Simulation summary

[MACE-MPA-0 (machine-learned potential)] HfNiSi₂ [P4/mmm, no. 123]: unit cell volume (Z = 1) = 56.35 Å³, volume per atom = 14.09 Å³
[GGA-PBEsol] Cs2NaIrCl6 [Fm-3m]: unit cell volume (Z = 4) = 1065 Å³, volume per atom = 26.63 Å³